Computed values

Pd3Zn3Al2 (space group P-62m) / r2SCAN / CIE 1976 lightness: 82 / CIELAB red-green coordinate a*: 1 / color parameter b*: 3 / CIELAB chroma C*: 3
cubic cadmium(II) sulfide (space group F$\bar{4}$3m, #216), +3% biaxial strain parallel to (111) / r2SCAN / lowest optical-branch frequency at the BZ center (negative for an imaginary mode): 213.1 1/cm / Tr(κ$_L$)/3 at 300 K: 15.98 W/(m·K) / lattice contribution to the thermal conductivity normal to the c axis at 300 K: 16.44 W/(m·K) / lattice thermal conductivity κ$_L$ along c at 300 K: 15.05 W/(m·K) / average lattice thermal conductivity of the isotopically pure crystal at 300 K: 16.67 W/(m·K); vs experimental value: unstrained CdS (P63mc): thermal conductivity = 15.91 W/(m K) (298 K); unstrained CdS (greenockite, P63mc): thermal conductivity = 14 W/(m K) (in the basal plane), thermal conductivity = 16 W/(m K) (along c)
Sc2MoPt9 (space group P4/mmm) / r2SCAN / formation energy: -0.82 eV per atom
I-4 ZnGa2Se4(100) on P63/mmc CuAlO2(10-10) / r²SCAN+rVV10 / work of separation per unit area: 0.69 J/m^2 / minimum distance across the interface d$_{min}$: 2.00 Å / interface dipole potential: 0.62 eV
cubic ZrRhIrZn (space group F$\bar{4}$3m, #216), 193Ir Mössbauer effect / r2SCAN / Ir isomer shift δ (vs. Ir metal): 0.16 mm/s / nuclear quadrupole splitting of Ir: 0.00 mm/s
hexagonal Ca$_6$PdBi$_2$ (space group P$\bar{6}$2m, #189) / r²SCAN+rVV10 / mean Bader basin volume V$_{Bader}$ of Ca: 17.2 Å3 / mean Bader basin volume V$_{Bader}$ of Pd: 59.1 Å3 / mean Bader basin volume V$_{Bader}$ of Bi: 57.1 Å3
orthorhombic SrSF (space group Cmce, #64) / r2SCAN / shortest S–S bond length: 2.11 Å / first-neighbor distance r(Sr–F): 2.49 Å
Fm-3m HoN(100) on P-43m Cu3NbSe4(100) / r²SCAN+rVV10 / minimum distance across the interface d$_{min}$: 1.86 Å
C6H8B2O4 (space group P-1) / r²SCAN+rVV10 / mean Bader basin volume V$_{Bader}$ of C: 11.4 Å3 / mean Bader basin volume V$_{Bader}$ of H: 3.9 Å3 / mean Bader basin volume V$_{Bader}$ of B: 2.0 Å3 / mean Bader basin volume V$_{Bader}$ of O: 17.1 Å3
monoclinic CuBS$_2$ (space group P2$_1$, #4) / r2SCAN / maximum longitudinal piezoelectric coefficient e$_{33}$*: 0.85 C/m² / longitudinal piezoelectric d constant maximised over direction: 15.6 pC/N / largest shear piezoelectric strain coefficient: 36.0 pC/N / magnitude of the piezoelectric charge constant under hydrostatic pressure: 8.2 pC/N / highest longitudinal piezoelectric coefficient g: 149 mV m/N / largest electromechanical coupling k_t²: 7.2 %
orthorhombic WBC (space group Pnma, #62) / r2SCAN / K$_0$: 295 GPa
triclinic SbB$_3$Se$_6$ (space group P$\bar{1}$, #2) / G0W0 with spin-orbit coupling / computed energy band gap: 3.17 eV
triclinic C$_{12}$H$_{10}$BiBr$_3$N$_2$ (space group P$\bar{1}$, #2) / r²SCAN+rVV10 / Bi 6s electron count per atom (filled states): 2.0 / mean energy of the filled bismuth 6s states measured from the valence band edge: -9.09 eV / Bi 6p electron count per atom (filled states): 1.7 / mean energy of the filled bismuth 6p states measured from the valence band edge: -2.95 eV / Br 4p electron count per atom (filled states): 5.5 / mean energy of the filled bromine 4p states measured from the valence band edge: -1.30 eV
trigonal Hf$_3$Co$_8$In (space group P3m1, #156) / r2SCAN / density of states at the Fermi level with spin-orbit coupling: 0.95 per eV per atom
orthorhombic Ag$_3$SnGe$_4$P$_6$ (space group Fmm2, #42) / r2SCAN / net magnetization: 0.00 μB/atom
Hf2CoB2 (space group Cmmm) / r2SCAN / Hf 5d partial density of states at the Fermi level per eV per Hf atom: 0.53 / Co 3d partial density of states at the Fermi level per eV per Co atom: 0.32 / B 2p partial density of states at the Fermi level per eV per B atom: 0.12